Calculated properties

BaYPdTe3 (space group Cmcm) by r²SCAN+rVV10 -> field gradient Vzz (Ba) -1.75 ×10²¹ V/m², field gradient's asymmetry (Ba) 0.51, quadrupole coupling size (Ba) 9.97 MHz, highest NQR line (Ba) 5.19 MHz, field gradient Vzz (Y) -1.09 ×10²¹ V/m², field gradient's asymmetry (Y) 0.71
ordered SrSe0.75S0.25 (space group P2/c) by HSE06 -> calculated band gap 3.1 eV
RbHg2F (space group Cmcm) by r²SCAN+rVV10 -> hole mass (along a) 0.92 m_e, hole mass (along b) 1.1 m_e, hole mass (along c) 2.9 m_e
Pd2CuGa (space group P4/mmm) by HSE06 (remark: without LO-TO splitting) -> highest zone-center phonon frequency 221 cm⁻¹
AgSn2TeS3(01-15) surface (space group R-3m), terminated by half a plane of Sn over 2 S by r²SCAN+rVV10 -> surface energy 0.5 J/m²
Sc4Cu2AuAl (space group R-3m) by r2SCAN -> states at Fermi level with spin-orbit coupling 0.59 per eV per atom
CuSiAsS (space group R3m), electron carriers by HSE06+SOC -> highest power factor over relaxation time (300 K) 14 ×10¹⁰ W/(m K² s), highest power factor over relaxation time (600 K) 53 ×10¹⁰ W/(m K² s), highest power factor over relaxation time (900 K) 110 ×10¹⁰ W/(m K² s)
ordered Ta0.8Nb0.2 (space group I4/m) by PBEsol+SOC -> resistivity at 300 K (a) 21 μΩ cm, resistivity at 300 K (c) 17 μΩ cm